Within r²SCAN+rVV10, the (0001) surface of CuNb3F18 (R-3) is found to have a surface semilocal ionisation energy of 10.65 eV and a surface semilocal electron affinity of 8.56 eV.
the monoclinic PbY<sub>2</sub>F<sub>8</sub>(110) surface (C2/m, #12) was studied in r²SCAN+rVV10 (remark: edges about 1.0 eV deeper on a face of like energy), where its surface semilocal ionisation energy equals 7.99 eV and its surface semilocal electron affinity equals 1.66 eV.